Computed values

PBEsol + SOC run on famatinite-type Cu3SbSe4 finished: vF,rms = 0.37 ×10⁶ m/s, spin-summed Fermi-level DOS = 0.30 per eV per atom, electron-phonon coupling parameter λep = 0.27, transport EPC parameter = 0.27, phonon energy ħω where cumulative λtr(ω) reaches λtr/2 = 8.8 meV, phonon energy ħω below which 50% of the resistivity ρ(77 K) arises = 7.8 meV
r²SCAN run on tetragonal Zr2Cu finished: vF,rms = 0.46 ×10⁶ m/s, Allen–Dynes logarithmically averaged phonon energy = 9.7 meV, α²F(ω)/ω-weighted RMS phonon energy = 14 meV, product λ⟨ω²⟩ of electron-phonon coupling strength and mean-square phonon energy = 93 meV², phonon energy at 50% of the integrated e-ph coupling strength λ = 9.0 meV, maximum phonon energy = 28 meV
r²SCAN run on Nb5Sb4 [I4/m] finished: vF,rms = 0.35 ×10⁶ m/s, Allen–Dynes logarithmically averaged phonon energy = 16 meV, α²F(ω)/ω-weighted RMS phonon energy = 19 meV, product λ⟨ω²⟩ of electron-phonon coupling strength and mean-square phonon energy = 130 meV², phonon energy at 50% of the integrated e-ph coupling strength λ = 16 meV, maximum phonon energy = 32 meV